First-principles data

compound	symmetry	method	result
tetradymite Bi2Te2S	-	rVV10	conventional cell volume (hexagonal axes, 15 atoms) 491.8 Å³; volume per atom 32.79 Å³
VAg5S4Br2	Amm2, No. 38	DFT (r2SCAN)	conventional cell volume (24 atoms) 543.6 Å³
W2Ti2CN	I-4m2, No. 119	DFT (r2SCAN)	unit cell volume 149.1 Å³; number of formula units Z 2
FrK2TaO4	I-42m	DFT (LDA)	cell volume V 326.8 Å³; number of formula units Z 2
VAlBO5	Pnnm, No. 58	r²SCAN+U	cell volume V 317.8 Å³; number of formula units Z 4
AlCaGeO4F	C2/c, No. 15	DFT (r2SCAN)	volume of the conventional unit cell 364.8 Å³; number of atoms in the cell 32
Ti2BCl2	R-3m, No. 166	r²SCAN+rVV10	cell volume V (hexagonal axes) 242.2 Å³; number of atoms in the cell 15
Au3Cd	Pm-3m, No. 221	DFT (r2SCAN)	cell volume V (4 atoms) 72.44 Å³